Calculated properties

Calculations on orthorhombic Ti₃CBi [No. 63] with DFT-r2SCAN (remark: metallic, and in good metals electrons carry most of the heat) yield a Pugh's ratio B/G of 2.12, a speed of sound (longitudinal) of 5.10 km/s, a S-wave velocity VS of 2.74 km/s, an average elastic wave velocity vm of 3.06 km/s, a θD of 361 K and a minimal lattice thermal conductivity (k_min) of 0.92 W m-1 K-1.